Computed values

HSE06 gives CsLiZrF<sub>6</sub> [No. 149] a cell volume V (Z = 1) of 171.0 Å³. PET-OMat-S (machine-learned potential) gives Pb2ZrSnO6 [I4mm] a cell volume of 291.1 Å³ and a number of atoms in the cell of 20. PBEsol predicts that AgHg<sub>2</sub>InS<sub>4</sub> [No. 8] has a cell volume V (Z = 2) of 394.9 Å³ and a volume per atom of 24.68 Å³. r2SCAN predicts that Hf4Pb2C3 [P-6m2] has a cell volume V of 305.8 Å³ and a number of atoms in the cell of 18. AM05 gives NbMoWTiO<sub>8</sub> [No. 6] a unit cell volume (12 atoms) of 132.7 Å³ and a volume per atom of 11.06 Å³. r2SCAN predicts that Al<sub>2</sub>PAs [No. 115] has a cell volume of 86.72 Å³ and a number of formula units Z of 1. PET-OMat-S (machine-learned potential) predicts that Mn<sub>2</sub>B<sub>2</sub>Ga [No. 65] has a volume of the conventional unit cell (Z = 2) of 93.02 Å³ and a volume per atom of 9.302 Å³. HSE06 gives Zr<sub>4</sub>AsP<sub>3</sub>Te<sub>2</sub>Se<sub>2</sub> [No. 1] a unit cell volume of 245.3 Å³ and a number of atoms in the cell of 12. r2SCAN predicts that ThTl<sub>3</sub> [No. 221] has a volume of the conventional unit cell of 111.0 Å³, a number of atoms in the cell of 4 and a volume per atom of 27.74 Å³. r2SCAN+U gives Mo<sub>9</sub>O<sub>26</sub> [No. 13] a unit cell volume of 1002 Å³ and a number of formula units Z of 2. r2SCAN+U gives MoBO3 [No. 182] a cell volume of 103.0 Å³ and a number of atoms in the cell of 10. LDA predicts that β-cristobalite SiO2 [I-42d] has a unit cell volume (12 atoms) of 176.0 Å³. HSE06+D3 predicts that CdZnSe<sub>2</sub> [No. 115] has a cell volume V of 99.16 Å³ and a number of formula units Z of 1. PBEsol predicts that Co<sub>3</sub>AgCu<sub>2</sub> [No. 156] has a unit cell volume (Z = 1) of 71.30 Å³. r2SCAN+rVV10 predicts that PtP<sub>2</sub>O<sub>6</sub>F<sub>2</sub> [No. 147] has a unit cell volume (Z = 1) of 135.3 Å³. r2SCAN gives NiCu2AgAuAl2 [P4/nmm] a unit cell volume (14 atoms) of 190.5 Å³.